DFT results

With r2SCAN, we obtain for Cu3Au-type HfIr3 a volume of the unit cell (Z = 1) of 61.28 Å³.

With r2SCAN, we obtain for La2Pd3Cu14 [R-3m] a unit cell volume (hexagonal axes) of 843.6 Å³ and a number of formula units Z of 3.

Calculations on Zn2InGa [P4/mmm] with rVV10 (remark: doubtful: it relaxed to a cell whose proportions differ from the given one's by over 8%) yield a cell volume of 80.89 Å³, a number of formula units Z of 1 and a volume per atom of 20.22 Å³.

With r2SCAN, we obtain for cubic NiHgF3 [Pm-3m, #221] a cell volume of 64.89 Å³ and a number of atoms in the cell of 5.

With r2SCAN, we obtain for AgReO4 [Cmcm] a volume of the unit cell of 404.9 Å³, a number of atoms in the cell of 24 and a volume per atom of 16.87 Å³.

With r2SCAN+D3(BJ), we obtain for rhombohedral InGa3S4 [R3m, #160] a unit cell volume (hexagonal axes) of 543.8 Å³ and a number of formula units Z of 3.

Calculations on rhombohedral Y2Ru3Au [R-3m, #166] with PBEsol yield a conventional cell volume (hexagonal axes) of 320.4 Å³ and a number of formula units Z of 3.

Calculations on trigonal Ga7AlP8 [P3m1, #156] with RPBE yield a unit-cell volume (16 atoms) of 348.1 Å³.

Calculations on monoclinic Y2Mo2C3 [C2/m, #12] with PET-MAD-S 1.6 (machine-learned potential) yield a unit-cell volume (Z = 2) of 210.7 Å³.

Calculations on trigonal CGe12Si3 [P3m1, #156] with PBEsol yield a volume of the conventional unit cell (Z = 1) of 333.6 Å³.

With r2SCAN+U, we obtain for LaNiInRuO6 [P-1] a cell volume of 468.8 Å³, a number of formula units Z of 4 and a volume per atom of 11.72 Å³.

With LDA, we obtain for ZnSnO2 [P4mm] a volume of the unit cell (4 atoms) of 62.39 Å³.